Calculations on VO [P63/mmc] with harmonic phonons (r²SCAN, with PBE+U's Born charges) yield a frequency of the most unstable phonon mode from r2SCAN (negative, or 0 if all modes are stable) of 0 cm⁻¹, a highest r2SCAN phonon frequency of 624 cm⁻¹, a mean vibrational frequency from the r²SCAN functional of 355 cm⁻¹, an upper edge divided by lower edge of the lowest-frequency gap in the r2SCAN phonon spectrum (set to 1 without a gap) of 1.18, a r2SCAN-calculated energy of zero-point motion of 66.0 meV/atom and a r2SCAN phonon entropy Sph(298 K) of 33.4 J/(mol K). As measured, VO (Fm-3m) has a standard entropy of 39 J/(mol K) (298 K).